DFT results

[DFT (r2SCAN)] Al35RuN36 (P3m1): formation energy = -1.53 eV/atom
[DFT (r2SCAN)] Hf3IrGa3 (Cmcm): formation energy = -0.65 eV/atom
[DFT (r2SCAN)] Pr2PtO4 (Cmce): formation energy = -2.71 eV/atom
[r²SCAN+rVV10] orthorhombic CaCs3H5 (Immm, no. 71): formation energy = -0.42 eV/atom
[DFT (r2SCAN)] HfTi5N5 (C2/m): formation energy = -1.82 eV/atom
[PET-OMat-S (machine-learned potential)] orthorhombic Hg2Pb2MgTe5 (Imm2, no. 44): formation energy = -0.31 eV/atom
[DFT (r2SCAN)] tetragonal Cu2BiLa3O8 (P4mm, no. 99): formation energy = -2.42 eV/atom
[DFT (r2SCAN)] MnNi3Si8 (Pm-3m): formation energy = -0.31 eV/atom
[DFT (r2SCAN)] tetragonal ScPrGe (I4/mmm, no. 139): formation energy = -0.83 eV/atom
[rev-vdW-DF2] trigonal SnLaTe3 (P-31m, no. 162): formation energy = -0.76 eV/atom
[DFT (r2SCAN)] tetragonal In4Ag8Ca (I4/mmm, no. 139): formation energy = -0.09 eV/atom
[r²SCAN+U] orthorhombic chromium(III) molybdate: formation energy = -2.06 eV/atom
[r²SCAN+rVV10] BaSrRhP (Amm2): formation energy = -0.86 eV/atom
[DFT (r2SCAN)] MgMoN2 (R-3m): formation energy = -0.80 eV/atom
[DFT (r2SCAN)] Tm2BeB3C2 (Pmc21): formation energy = -0.56 eV/atom
[DFT (PBEsol)] trigonal Pd9V2Ta (P-3m1, no. 164): formation energy = -0.33 eV/atom
[DFT-LDA] tetragonal Hf2N (dihafnium nitride) (I41/amd, no. 141): formation energy = -1.52 eV/atom
[r²SCAN+rVV10] triclinic C26H30Cu2N4O10 (P-1, no. 2): formation energy = -0.35 eV/atom
[r²SCAN+U] triclinic MnKHP3O10 (P-1, no. 2): formation energy = -2.31 eV/atom
[DFT (r2SCAN)] hexagonal Ni9NbSc2 (P63/mmc, no. 194): formation energy = -0.36 eV/atom
[r²SCAN+rVV10] orthorhombic Al8Ga23TiSb32 (Cmm2, no. 35): formation energy = -0.20 eV/atom
[SCAN] tetragonal GaCs4I5 (I4, no. 79) (remark: doubtful: it includes the strain energy of another functional's geometry): formation energy = -1.56 eV/atom
[hybrid DFT (HSE06)] hexagonal HgSrAs (P-6m2, no. 187): formation energy = -0.63 eV/atom
[hybrid DFT (HSE06)] monoclinic TiLa2O5 (P21/c, no. 14): formation energy = -3.50 eV/atom